First-principles data

formula; space group; functional; calculated Eg [eV]
Be2GaPN4; No. 82; HSE06; 5.2